## AgBi2NbO6 [P21/c]
r2SCAN shifted to the HSE06 gap results
refractive index at 589 nm (at 24° from a): 2.46
refractive index at 589 nm (along b): 2.51
refractive index at 589 nm (at 53° from c): 2.59

## monoclinic Ag1 Ge1 O5 Sn1 [C2/c]
r2SCAN shifted to the HSE06 gap results
refractive index at long wavelengths: 2.13
electronic permittivity: 4.54
refractive index at 589 nm: 2.53
birefringence at long wavelengths: 0.378
birefringence at 589 nm: 0.866
onset of direct absorption at 1 per μm: 2.27 eV

## tetragonal Al2 Ga2 N5 Sc1 [I-4m2], under biaxial strain of +0.5% in the (001) plane
HSE06 hybrid DFT results
strain normal to the (001) plane: -0.581 %

## trigonal Gd2 In1 Pd6 [P-3m1], -1.5% uniaxial deformation along [0001]
DFT (PBEsol) results
remark: doubtful
density of states within about 0.2 eV of the Fermi level: 0.387 states/eV per atom

## monoclinic Ac1 Cs1 F6 Rb2 [C2/m]
r2SCAN meta-GGA results
energy above hull: 88 meV/atom
cohesive energy: 4.58 eV/atom
density: 4.24 g/cm³
formation energy with spin-orbit coupling: -3.478 eV/atom

## cubic LaGaO₃, (221) surface, a half layer of GaO₂ termination above LaO
r2SCAN meta-GGA results
filled surface states above valence top: 0.21 eV
empty surface states below conduction bottom: 0.97 eV
mean tensile surface stress averaged over directions: 0.5 N/m

## hexagonal Pt3 Pu5 [P6₃/mcm]
r2SCAN meta-GGA results
states at the Fermi level per eV per atom of its element (Pu 6d): 0.36
states at the Fermi level per eV per atom of its element (Pu 5f): 0.85
states at the Fermi level per eV per atom of its element (Pt 5d): 0.12

## orthorhombic La1 Zn1 [Pmma]
r2SCAN meta-GGA results
field gradient Vzz (La): 2.12 ×10²¹ V/m²
field gradient's asymmetry (La): 0.86
quadrupole coupling size (La): 10.6 MHz
highest NQR line (La): 2.09 MHz
field gradient Vzz (Zn): 0.51 ×10²¹ V/m²
field gradient's asymmetry (Zn): 0.75